DFT results

orthorhombic Cu8SiS6
functional: r²SCAN shifted to the HSE06 gap
refractive index at long wavelengths: 2.88
electronic permittivity: 8.32
refractive index at 589 nm: 3.24
birefringence at long wavelengths: 0.065
birefringence at 589 nm: 0.055
onset of direct absorption at 1 per μm: 2.09 eV

cesium hexachlorogermanate (Fm-3m, cubic)
functional: r²SCAN+rVV10 shifted to the HSE06 gap
refractive index at long wavelengths: 1.76
electronic permittivity: 3.10
refractive index at 589 nm: 1.79
Abbe number: 34
onset of direct absorption at 1 per μm: 3.89 eV
computed onset above band gap: 0.43 eV
experiment: refractive index 1.68 (I1_1, at 589 nm)

Ba5Ga6F2 (P-3c1, trigonal)
functional: r²SCAN shifted to the HSE06 gap
refractive index at long wavelengths: 3.68
electronic permittivity: 13.6
refractive index at 589 nm: 4.50
birefringence at long wavelengths: 0.046
birefringence at 589 nm: 0.223
onset of direct absorption at 1 per μm: 1.23 eV

CsNi(SeO4)2 (R-3, rhombohedral)
functional: r²SCAN+U shifted to the HSE06 gap
refractive index at long wavelengths: 1.91
electronic permittivity: 3.64
refractive index at 589 nm: 2.09
birefringence at long wavelengths: 0.233
birefringence at 589 nm: 0.421
onset of direct absorption at 1 per μm: 2.33 eV